We ran r²SCAN on Bi6MgO15P2 (C2, #5) and found that its bulk modulus is 54 GPa.
When Sn2Au3Co3 (Pm, #6) (-1% uniaxial strain along [010]) is calculated with HSE, the calculated band gap is 0.0 eV.
We ran r²SCAN on In2CdSe2S2 (F-43m, #216) and found that its binding energy of a hydrogen-like donor is 8.1 meV, its orbital radius of a hydrogen-like donor is 64.1 Å and its static permittivity that screens a point charge is 13.8.
We ran r²SCAN on MnSeF (P3m1, #156) and found that its density of states within about 0.2 eV of the Fermi level is 0.326 states/eV per atom, its mean Fermi velocity is 3.198 10⁵ m/s, its spin polarisation near the Fermi level is 100 % and its largest spin moment on one atom is 4.038 μB.